We ran TPSS on VSe₂ (P-3m1) (remark: doubtful) and found that its total magnetic moment is 0.66 μB/formula unit. We ran r2SCAN meta-GGA on BaPt2As2 (P4/nmm) and found that its magnetic moment is 0.00 μB/formula unit. When La₂ZnO₄ (P4/nmm) is calculated with r2SCAN meta-GGA, the magnetic moment is 0.00 μB per formula unit. We ran r2SCAN meta-GGA on BeSiAs₂ (P-4m2) and found that its total spin moment is 0.00 μB/formula unit. When Li₂MgS₂ (P3m1) is calculated with r2SCAN meta-GGA, the total spin moment is 0.00 μB/formula unit. We ran r2SCAN meta-GGA on ZrVSn (I4/mmm) and found that its magnetic moment per formula unit is 0.00 μB. When CoNi₂Zn (P4/mmm) is calculated with DFT-LDA (remark: other calculations of this phase find no net moment), the net magnetic moment is 2.32 μB/formula unit. When Mn₂As (P4/nmm) is calculated with r²SCAN+rVV10 (remark: the magnetic order is undecided), the magnetic moment is 0.98 μB per formula unit.